First-principles data

Fe-Co-Al compound FeCo$_5$Al$_6$ in Cmmm
functional: r2SCAN
V$_{zz}$ at the Fe nucleus: -0.43 ×10²¹ V/m²
(V$_{xx}$ − V$_{yy}$)/V$_{zz}$ at the Fe site: 0.41